DFT results

At the v2-sregTM level, Pb3Hg2S4Se (I-4m2) shows an electron band mass of 0.66 m_0.
At the r2SCAN+rVV10 level, C₁₈H₂₈N₂O₂ (P-1) shows an avg. Bader vol. (C) of 8.5 Å³, an avg. Bader vol. (H) of 6.4 Å³, an avg. Bader vol. (O) of 16.8 Å³ and an avg. Bader vol. (N) of 10.1 Å³.
According to DFT (r2SCAN), LuCdSn (I4/mmm) has an avg. Bader vol. (Lu) of 17.2 Å³, an avg. Bader vol. (Cd) of 22.0 Å³ and an avg. Bader vol. (Sn) of 33.5 Å³.
According to DFT (r2SCAN), the (111) facet of BaTb₂PdO₅ (barium terbium palladium oxide) (P4/mbm) (remark: may be polar) has a surface energy γ of 1.56 J m-2.
At the DFT (LDA) level, CaCdGa₃ intermetallic (I-4m2) shows an atomic volume of 19.7 Å³/atom.
At the DFT (r2SCAN) level, zinc sulfide (P6₃mc) (for T = 600 K) shows a frequency at 50% cumulative lattice thermal conductivity for 100 nm grains of 68 cm^-1 and a frequency at 90% cumulative lattice thermal conductivity for 100 nm grains of 138 cm^-1.
According to rVV10, HfZrNbTe6 (P3m1) (-1.6% biaxial strain in the (0001) plane) has an atomic volume of 29.5 Å³/atom.
According to DFT (r2SCAN), RbAsO2 (Pbcm) has a frequency of the most intense IR-active phonon of 487 cm^-1, an integrated molar absorption coefficient of the strongest IR band of 543 km/mol, a combined IR intensity of all vibrational modes of 1876 km/mol and a highest infrared-active longitudinal optical mode frequency of 856 cm^-1.